Computed values

Ga$_{2}$Se$_{5}$ (space group Pnn2), temperature: 900, bands: hse06, carriers: holes, doping: 19 by AMSET without the carriers' screening of phonons (r2SCAN's bands fitted to HSE06's, with spin-orbit coupling) -> S (AMSET, p = 10¹⁹ cm⁻³, T = 900 K) 426 uV/K, p-type PF_max (AMSET, 900 K) 1.9 μW/(cm K²), peak thermoelectric power factor (PF) for holes along the most favorable axis calculated with AMSET at 900 K 5.1 μW/(cm K²), p-type power factor anisotropy at 900 K (AMSET, best-axis peak over worst-axis value at the same doping) 30.8, p-type zT_max at 900 K for an assumed κ$_{lat}$ 0.16
K$_{3}$HTe (space group Pm$\bar{3}$m), temperature: 900, bands: hse06, carriers: holes, doping: 19 by AMSET without the carriers' screening of phonons (r2SCAN's bands fitted to HSE06's, with spin-orbit coupling) -> S (AMSET, p = 10¹⁹ cm⁻³, T = 900 K) 561 uV/K, p-type PF_max (AMSET, 900 K) 1.8 μW/(cm K²), peak thermoelectric power factor (PF) for holes along the most favorable axis calculated with AMSET at 900 K 1.8 μW/(cm K²), p-type power factor anisotropy at 900 K (AMSET, best-axis peak over worst-axis value at the same doping) 1.0, p-type zT_max at 900 K for an assumed κ$_{lat}$ 0.15